DFT results

formula & space group & case & functional & remark & result \\
\hline
KZnUN3 & P21/m & - & DFT-r2SCAN & - & hole effective mass along [101] 0.69 m0; hole mass along the b-axis 3.0 m0; hole eff. mass (15° from [10−1]) 21 m0 \\
Sr7GeN6 & Pbcn & N vacancy, site 8d at 0.04 0.4 0.36 & DFT-HSE06 & further charges may be stable & transition level ε(3+/2+) measured from the VBM 0.50 eV; transition level ε(3+/2+) measured down from the CBM 1.65 eV; transition level ε(2+/+) measured from the VBM 0.82 eV; transition level ε(2+/+) measured down from the CBM 1.34 eV; transition level ε(+/0) measured from the VBM 2.14 eV; donor ionization energy (+/0) 0.01 eV \\
cubic TiMnF₆ & Fm-3m & - & r2SCAN+U shifted to the HSE06 gap & - & direct optical absorption onset E_onset at 10 μm⁻¹ 5.15 eV; absorption coefficient at 589 nm from direct transitions 0.00 per μm; maximum theoretical PV efficiency for a 0.5-micrometer-thick absorber (direct absorption only) 0.0 % \\
tetragonal ZnAuRhTi & P4mm & - & DFT-r2SCAN & - & interband ε2 at 3 eV 18; interband ε2 at 5 eV 9.1 \\
cubic YK₂IO₆ & Fm-3m & - & DFT-r2SCAN & - & mean Bader charge on potassium atoms 0.84 e; mean Bader charge on yttrium atoms 2.29 e; mean Bader charge on iodine atoms 3.73 e; mean Bader charge on oxygen atoms -1.28 e \\
trigonal In₃La₂Ca & P-3m1 & - & DFT-r2SCAN & - & worst-axis ρ0λ 24.1 ×10⁻¹⁶ Ω m² \\
RuIn₃ (101)/GaAs (110) heterojunction & - & - & r2SCAN+rVV10 with HSE06 band edges & - & valence band offset (film relative to the substrate) 0.10 eV; conduction band offset (film relative to the substrate) -0.64 eV \\
Ge₁₁Sb₃₄Se₅₅ glass & - & - & r2SCAN with HSE06's shift & a learned potential made the glass; this method failed a lab check: Tauc gap, between like materials & computed Eg (Tauc) 1.171 eV \\